Compound; Symmetry; Case; Functional; Result
CaTe(100) [Fm-3m]/As2Se3(010) [P2_1/c] interface; -; -; r²SCAN+rVV10; "interfacial work of separation 0.30 J m-2; shortest interatomic distance across the interface 3.25 Å; interface dipole Δ -0.12 eV"
V2CrMn; P4/mmm; -; r2SCAN; "real relative permittivity (n² − k²) at 633 nm 12; imaginary relative permittivity (2nk) at 633 nm 22"
(11-20) Fe3AlC surface; R-3m; 2 Fe termination above FeAlC; r2SCAN; electron work function 4.05 eV
BeSc2S4; Fd-3m; -; r2SCAN; net spin moment 0.00 μB/atom